{"compound": "Cu₄SeTe₅", "space_group": "Pmmn", "method": "DFT-r2SCAN", "4p orbital population per Se atom (occupied states)": 4.8, "selenium 4p band centre (filled states only, Fermi level at zero) [eV]": -3.30}
{"compound": "Cu2GaAlTe4", "space_group": "I-4", "system": "electrons", "method": "HSE06 with spin–orbit coupling", "(S²σ/τ)_max at T = 300 K subject to abs(S) ≥ 100 μV/K [×10¹⁰ W/(m K² s)]": 6.2}
{"compound": "Cr₇Ga₃", "space_group": "C2/m", "system": "+4.5% [010] uniaxial strain, lateral dimensions fixed", "method": "DFT-PBEsol", "remark": "doubtful", "average DOS within approximately ±0.2 eV of the Fermi level [states/eV per atom]": 0.432, "spin polarisation of the electronic states near the Fermi level [%]": -25.18, "highest spin magnetic moment among all atomic sites [μ_B]": 2.117, "total energy per atom referenced to zero strain [meV/atom]": 17.62, "axial stress under uniaxial loading (tensile positive) [GPa]": 9.856}
{"compound": "Cl₃Sc", "space_group": "C2/m", "system": "under 2 GPa", "method": "HSE06+BSE", "binding energy of the first direct exciton [eV]": 0.944, "excitation energy of the lowest-lying bright excitonic state [eV]": 3.666, "BSE refractive index at 589 nm": 2.127}
{"compound": "TiNbRu6", "space_group": "P4/mmm", "system": "neutral Ti-on-Ru antisite (next to 8 Ru and 4 Ti), 32-atom cell", "method": "r²SCAN+SOC", "average DOS within approximately ±0.4 eV of the Fermi level [states/eV per atom]": 1.083}
{"compound": "Bi₂O₂Pb₅", "space_group": "P4/mmm", "method": "DFT-r2SCAN", "calculated density [g/cm3]": 10.10, "mean NN distance [Å]": 2.708, "length of lattice vector a [Å]": 4.996, "cell length c [Å]": 9.793, "mean Pb-site bond distance (CN = 2) [Å]": 2.505}
{"compound": "AsCrLiO", "space_group": "Pmma", "method": "DFT-r2SCAN", "principal EFG component Vzz at the Li site [×10²¹ V/m²]": -0.33, "asymmetry parameter η of the Li EFG tensor": 0.87, "magnitude of the Li quadrupole coupling constant [MHz]": 0.317, "frequency of the uppermost Li NQR line [MHz]": 0.178, "principal EFG component Vzz at the Cr site [×10²¹ V/m²]": -9.02, "asymmetry parameter η of the Cr EFG tensor": 0.11}
{"compound": "Pnma PtSi(100) on R-3 Te4O9(0001)", "method": "r²SCAN+rVV10", "shortest interatomic distance across the interface [Å]": 1.62, "interfacial dipole [eV]": 0.142}